DFT results

Compound  Space group  Functional  Result
monoclinic Cu$_2$ZnSiSSe$_3$  No. 8  LDA  conventional cell volume (16 atoms) 311.8 Å³; volume per atom 19.49 Å³
monoclinic TiIr$_2$O$_7$  No. 15  r²SCAN+rVV10  unit-cell volume 418.4 Å³; number of formula units Z 4
C4Br6  C2/m  rVV10  volume of the unit cell (20 atoms) 587.9 Å³
triclinic Cu$_5$F$_{14}$  No. 2  r²SCAN  unit cell volume 220.8 Å³; number of atoms in the cell 19
cubic Sc$_{12}$Ni$_6$Ge  No. 204  r²SCAN  volume of the unit cell 715.2 Å³; number of atoms in the cell 38
tetragonal Ca$_2$SeH$_2$  No. 139  HSE06  unit cell volume 168.9 Å³; number of atoms in the cell 10
monoclinic SiS$_2$  No. 14  PBE+D3(BJ)  unit cell volume (12 atoms) 267.1 Å³
tetragonal Li$_2$MnZrF$_8$  No. 82  PBE+U  unit cell volume (24 atoms) 271.9 Å³
monoclinic USb$_2$O$_6$  No. 12  r²SCAN+D3(BJ)  unit cell volume (18 atoms) 266.6 Å³; volume per atom 14.81 Å³
SnGeSi4O12  C2  GGA-PBEsol  cell volume V (Z = 2) 489.0 Å³
BaPtTe  Cmcm  SOGGA  cell volume 331.8 Å³; number of formula units Z 4
monoclinic BaPI  No. 9  PW91  unit cell volume (Z = 4) 443.1 Å³
tetragonal Ag2MgSiTe4  I-4  r²SCAN+rVV10  conventional cell volume (Z = 2) 491.8 Å³; volume per atom 30.74 Å³
rhombohedral Lu$_3$InO$_6$  No. 148  GGA-PBEsol  unit-cell volume (hexagonal axes, 60 atoms) 823.1 Å³
monoclinic CePu$_3$I$_8$  No. 12  r²SCAN+rVV10  unit-cell volume 979.4 Å³; number of atoms in the cell 24
1T-NbTe$_2$  -  r²SCAN+D3(BJ)  unit cell volume (Z = 1) 80.72 Å³